Simulation summary

Within MS-PBEl, TiRh$_{8}$ in I4/mmm (remark: doubtful: it includes the strain energy of another functional's geometry) is found to have a formation energy of -0.3 eV atom⁻¹.
Within r2SCAN+rVV10, HgSb$_{4}$Se$_{7}$ in P$\bar{3}$m1 is found to have a density of states effective mass for electrons of 0.13 m_e, a conduction-band effective DOS at room temperature of 1.1e+18 cm^-3, an E$_{CB2}$ − E$_{CB1}$ of 0.26 eV, an effective hole mass of 0.39 m_e, a hole DOS mass m$_{dh}$ of 0.46 m_e and an effective DOS N$_{v}$ (T = 300 K) of 7.9e+18 cm^-3.
Within r2SCAN, the (114) surface of Y3Zn4Si4 in Immm (ending in Si over Si and Zn) is found to have a directionally averaged tensile surface stress of 1.7 N/m.
Within r2SCAN, Zr4ZnGaN2 in P-6m2 (remark: metallic, and in good metals electrons carry most of the heat) is found to have a ratio of bulk to shear moduli (K/G) of 1.62, a longitudinal wave speed c$_{L}$ of 6.27 km s⁻¹, a transverse sound velocity of 3.65 km s⁻¹, an average sound velocity of 4.05 km s⁻¹, a characteristic Debye temperature Θ of 477 K and an amorphous limit of the lattice thermal conductivity of 1.2 W/m·K.
Within r2SCAN with HSE06's shift, glassy 60In$_{2}$O$_{3}$-40SiO$_{2}$ (mol%) (remark: a learned potential made the glass) is found to have a n (λ = 633 nm) of 1.930.
Within r2SCAN+rVV10 with HSE06 band edges, a PrOBr(001)/BiOBr(001) junction (remark: 4f levels left out) is found to have a valence band offset ΔE$_{v}$ (positive if lower in BiOBr) of 0.474 eV and a conduction band offset ΔE$_{c}$ (positive if lower in BiOBr) of 3.06 eV.
FeRu$_{3}$Al$_{4}$ in I4/mmm was studied in r2SCAN, where its modulus of elasticity in shear equals 107 GPa, its Young's modulus (Y) equals 271 GPa, its ν equals 0.27, its ρ equals 7.35 g/cm^3, its K equals 195 GPa and its A^U equals 0.13.
In$_{3}$Ga$_{5}$P$_{2}$As$_{6}$ in R3m (external pressure of 3 GPa) was studied in r2SCAN, where its minimum optical phonon frequency ω$_{min}$ at the Γ point (imaginary modes negative) equals 26.35 1/cm.
Within HSE06, migration of the As$_\text{Si}$–v$_\text{Si}$ pair in silicon carbide (SiC) (3C, charge state +1) (remark: In r2SCAN the search met a form with two or more host atoms on other elements' sites, 2.7 eV under the path's top; The program warned of excitonic_instability at the lowest form or on the highest hop, so an electronic state may not be the lowest; At the highest saddle the closed shell isn't the lowest electronic state; If the spin changes on the way, to 2 unpaired electrons, the barrier in r2SCAN could be as low as 5.59 eV; If the spin changes on the way, to 2 unpaired electrons, the barrier in HSE06 could be as low as 6.25 eV; this method missed its lab check) is found to have a migration energy E$_{m}$ for 3D transport of 6.99 eV.
V$_{2}$Fe$_{3}$Ge$_{2}$ in R3m was studied in r2SCAN, where its average net Bader charge per V atom equals 1.06 e, its average net Bader charge per Fe atom equals -0.48 e and its average net Bader charge per Ge atom equals -0.34 e.
Within r2SCAN+rVV10, BaAu$_{2}$SbAs in P2$_{1}$/m is found to have a L* value of 71, a colour parameter a* of -2, a b* coordinate in CIELAB colour space of 0.00 and a chroma C* of 2.
Within r2SCAN shifted to the HSE06 gap, IrSbP in P2$_{1}$/c is found to have a calculated absorption onset relative to the band gap of 0.16 eV, a direct-transition absorption onset at α = 10 × 10⁴ cm⁻¹ of 1.98 eV, a direct contribution to the absorption coefficient at 589 nm of 20 per μm and a theoretical maximum power conversion efficiency of a 0.5 μm thick solar cell from direct absorption of 27.6 %.
Within r2SCAN+U+rVV10, K$_{2}$TlTiBr$_{6}$ in P$\bar{1}$ is found to have an E$_{hull}$ of 29 meV atom⁻¹, a ρ of 3.95 g/cm^3 and a formation energy per atom including spin-orbit coupling of -1.516 eV atom⁻¹.
Within r2SCAN, LaSc(BO$_{3}$)$_{2}$ in P2$_{1}$/m is found to have a formation energy of -3.3 eV atom⁻¹.
Electrons in PNF2 in Cmc21 was studied in HSE06 with spin–orbit coupling, where its maximum power factor per unit relaxation time (PF/τ) for Seebeck magnitudes ≥ 100 μV/K at room temperature equals 3.4 ×10¹⁰ W/(m K² s).
Within r2SCAN, GdMoO$_{4}$F in P2$_{1}$/c is found to have a paramagnetic Curie temperature θ$_{p}$ of -0.62 K.
Within r2SCAN with HSE06 band edges, the CoAl/AlGaN$_{2}$(0001) metal-semiconductor junction (remark: this method failed its lab check) is found to have a Schottky barrier to the conduction band of 1.59 eV and a Schottky barrier to the valence band of 2.59 eV.
Ca$_{5}$TeSe$_{4}$ in I4/m (T = 300 K) was studied in r2SCAN+rVV10, where its κ$_{lat}$ (a axis) equals 7.8 W/m·K, its b-direction phonon thermal conductivity k$_{ph}$ equals 7.8 W/m·K and its lattice thermal conductivity κ$_{l}$ in the c direction equals 9.1 W/m·K.
amorphous Sn40In28Al25Ga7 oxide was studied in r2SCAN+rVV10 (remark: a learned potential made the glass), where its harmonic phonon specific heat at 100 K equals 0.165 kJ/(kg K), its harmonic phonon specific heat at 150 K equals 0.252 kJ/(kg K), its harmonic phonon specific heat at 200 K equals 0.323 kJ/(kg K), its harmonic phonon specific heat at 250 K equals 0.377 kJ/(kg K), its harmonic phonon specific heat at room temperature equals 0.418 kJ/(kg K) and its harmonic phonon specific heat at 400 K equals 0.471 kJ/(kg K).
K2SnTe5 in I4/mcm was studied in r2SCAN+rVV10, where its net magnetization equals 0.0 μB per atom.
TiCoGa in P$\bar{6}$2m was studied in r2SCAN, where its L* value equals 80, its colour parameter a* equals 0.00, its b* coordinate in CIELAB colour space equals 0.00 and its chroma C* equals 0.00.
Sc3TaN4 in P63/mmc was studied in r2SCAN, where its ε$_{misfit}$ on AlN(0001) (best match with symmetry retained) equals 0.3 %, its minimum matching area on AlN(0001) within 2% lattice mismatch equals 8 Å², its in-plane strain for the best simple symmetry-conserving match to (0001)-oriented AlN equals 0.3 % and its lattice mismatch strain with the AlN(0001) substrate at the best simple match equals 0.3 %.
a (112)-oriented Co$_{3}$Sn$_{5}$Ge surface in C2/m was studied in r2SCAN, where its E$_{surf}$ equals 0.9 J m-2.
BaFeTeO$_{6}$ in P312 (start: r²SCAN+U) was studied in G0W0 from r2SCAN+U with spin-orbit coupling, where its G0W0(r2SCAN+U) quasiparticle gap including SOC equals 1.62 eV and its CBM spin splitting (G0W0+SOC, r²SCAN+U starting point) equals 1.13 eV.
Within PBEsol+DMFT, NbCo$_{2}$Te$_{3}$ in P2$_{1}$/m is found to have a maximum dynamically screened moment of a d shell in the paramagnetic state of 0.976 Bohr magnetons, a maximum equal-time d-shell moment of 1.753 Bohr magnetons and a mass enhancement m*/m of 2.012.
Ra$_{3}$Sc$_{2}$AmO$_{9}$ in P$\bar{3}$m1 was studied in r2SCAN shifted to the HSE06 gap, where its refractive index for 589 nm light polarised normal to the c axis equals 2.26 and its refractive index along the c axis at 589 nm equals 2.31.
Mn$_{8}$Fe$_{3}$N$_{8}$ in C2/m was studied in r2SCAN, where its maximum spin moment within an atomic sphere equals 3.26 Bohr magnetons.
Within r2SCAN, HfNbMo6 in Amm2 is found to have a modulus of elasticity in shear of 91.8 GPa, a Young's modulus (Y) of 243 GPa, a ν of 0.33, a ρ of 10.7 g/cm^3, a K of 233 GPa and an A^U of 0.45.
Within r2SCAN, EuYRh$_{2}$B$_{2}$N$_{2}$ in P4mm is found to have a L* value of 72, a colour parameter a* of -5, a b* coordinate in CIELAB colour space of 7 and a chroma C* of 8.
RhIrPt in I4mm was studied in r2SCAN, where its rhodium electric field gradient (V$_{zz}$) equals -1.57 ×10²¹ V/m² and its electric field gradient asymmetry η at the rhodium nucleus equals 0.00.
Within r2SCAN+rVV10, PbIn$_{2}$GaBr$_{5}$ in Cmc2$_{1}$ is found to have a formation energy of -0.7 eV atom⁻¹.
Within r2SCAN with HSE06 band edges, S vacancy in Mg3HgS4 in Pmn21 (site 4b at 0.24 0.34 0.13, in the growth that favours it most) (remark: further charges may be stable) is found to have an E$_{form}$ at the VBM (q = +2) of -0.87 eV, an E$_{form}$ at the VBM (q = +1) of 1.18 eV and an E$_{form}$ at the VBM (q = 0) of 2.35 eV.